First-principles data

With DFT-PBEsol, we obtain for CsNa3Cl4 [Pm-3m] an average volume per atom of 29.4 A^3/atom.

Calculations on zinc-blende BP [#216] (biaxially strained by +2.4% in the (001) plane) with DFT (LDA) yield a hole effective mass (harmonic mean over directions) of 0.266 m_e.

Calculations on SnSi5 [#119] with DFT-PBEsol yield a compression modulus of 82 GPa.

Calculations on Cr3Si-type V3Pt with LDA (VWN) yield a DOS within ~0.2 eV of EF of 1.349 states/eV per atom.